Calculated properties

Compound; Symmetry; System; Method; Remark; Result
half-Heusler ErAuPb; -; -; HSE06; 4f levels left out; calculated electronic band gap 0.00 eV
TiRh2Pt; P4/mmm; -; r2SCAN; -; bulk modulus K 259 GPa
I41/amd HfSiO4(101) on F-43m AlP(110); -; -; r2SCAN+rVV10; -; "ideal work of separation 0.86 J m-2; shortest interfacial contact distance 1.87 Å; interfacial dipole -1.01 eV"
B4 MgSe; -; -; PBEsol; -; energy relative to zinc blende -5.75 meV per atom
BaMgAsF; P4/nmm; -; DD-RSH-CAM; -; calculated electronic band gap 2.60 eV
Y2Sc3Rh2; C2/m; -; r2SCAN; metallic, and in good metals electrons carry most of the heat; "K/G 2.58; v_l 4.41 km/s; transverse elastic wave velocity v_t 2.23 km/s; average sound velocity 2.50 km/s; Debye temperature 262 K; minimal lattice thermal conductivity (k_min) 0.61 W/m·K"
BaMg2Si2; I4/mmm; -; r2SCAN; -; "pressure dependence ∂ν_i/∂P of the highest-frequency vibration 12.2 cm-1/GPa; Grüneisen constant of the highest-frequency vibration 1.83; minimum Grüneisen coefficient of vibrational modes with wavenumbers of at least 50 cm-1 0.8; bulk modulus of elasticity 53 GPa"
Zn4Ga3; Immm; -; r2SCAN; elastically unstable; theoretical density 7.15 g/cc
In5GaS6; P21/m; -; r2SCAN; -; "effective hole mass 2° away from the [101] direction 0.38 mₑ; m_h* along b 0.51 mₑ; hole effective mass at 26 degrees from the crystallographic a direction 5.2 mₑ"
GeSi13C2; Cm; neutral C-on-Si antisite (site 6 of 10), 32-atom cell; SCAN+rVV10; -; mean density of states in a window of roughly ±0.4 eV centred on E_F 0.085 states/eV per atom
CsNdP4O12; P21; -; r2SCAN; -; total (electronic + ionic) dielectric constant 6.2
amorphous Sb–Te–S (21 at.% Sb, 14 at.% Te and 65 at.% S); -; -; r2SCAN+rVV10; a learned potential made the glass; "harmonic heat capacity at 500 K 0.376 J g⁻¹ K⁻¹; harmonic heat capacity at 600 K 0.380 J g⁻¹ K⁻¹"
C16H20FeN14S2; P-1; electrons; r2SCAN + spin-orbit coupling; The electrons are so heavy that they may hop rather than move in bands, which the calculation assumes; "peak relaxation-time-normalized power factor at room temperature 1.8 ×10¹⁰ W/(m K² s); peak relaxation-time-normalized power factor at 600 K 1.6 ×10¹⁰ W/(m K² s)"
LaAg2Sn; Fm-3m; -; r2SCAN; -; electronic density of states N(E_F) with SO coupling 0.43 per eV per atom
Bi8Ti4O21; C2; -; r2SCAN; -; "E above hull 5 meV per atom; cohesive energy (E_coh) 4.95 eV per atom; theoretical density 8.29 g/cc; spin-orbit-corrected formation energy per atom -1.902 eV per atom"
W2Mo2NbCrC6; Cm; -2.4% biaxial strain in the (001) plane; PET-OMAD-S (machine-learned potential); -; volume per atom 9.8 Å³ per atom
BiBO3; P21/c; Bi vacancy; r2SCAN with HSE06 band edges; -; "unpaired-spin count for q = -2 1; unpaired-spin count for q = -3 0.00"
Rb2AgVS4; Fddd; -; r2SCAN+rVV10; -; "E above hull 0.0 meV per atom; cohesive energy (E_coh) 3.88 eV per atom; theoretical density 3.46 g/cc"
Cu3MgFe2O8; C2/m; start: HSE06; spin-polarised G0W0@HSE06 (with PBEsol+U's spin-orbit coupling added); -; "HSE06+G0W0 band gap with spin-orbit coupling 1.24 eV; conduction band edge spin splitting (HSE06+G0W0 with SOC) 2.22 eV; energy of the lowest unoccupied d state above the CBM (G0W0 on HSE06, with SOC) 0.00 eV"
Sr2CoTiO6; Fm-3m; -; r2SCAN + spin-orbit coupling; -; "Co orbital magnetic moment (spin quantization axis along [0 1 −1]) 0.067 Bohr magnetons; O orbital magnetic moment (spin quantization axis along [0 1 −1]) 0.002 Bohr magnetons; Co orbital magnetic moment (spin quantization axis along [011]) 0.014 Bohr magnetons; O orbital magnetic moment (spin quantization axis along [011]) 0.001 Bohr magnetons"
Pt15AlSn4; P4/mmm; -; r2SCAN; -; "per-atom electron population of the occupied Pt(5d) states 9.0; platinum 5d band centre (filled states only, Fermi level at zero) -3.50 eV; per-atom electron population of the occupied Al(3p) states 2.0; aluminum 3p band centre (filled states only, Fermi level at zero) -5.13 eV; per-atom electron population of the occupied Sn(5s) states 1.4; tin 5s band centre (filled states only, Fermi level at zero) -8.21 eV"
fluorite-type PtSn2; Fm-3m; -; r2SCAN; -; "Drude plasma energy 5.9 eV; Fermi-surface rms of the electron group velocity 1.00 ×10⁶ m/s; N(E_F) for both spins 0.30 per eV per atom; Eliashberg coupling constant λ 0.34; electron-phonon coupling parameter for transport 0.35; median phonon energy weighted by α_tr²F(ω)/ω 9.0 meV"
weberite-type Ag2CoGaF7; -; -; HSE06; -; calculated smallest direct gap 2.90 eV
ThPa2Te2; I4/mmm; -; r2SCAN+rVV10; -; volume per atom 26.4 Å³ per atom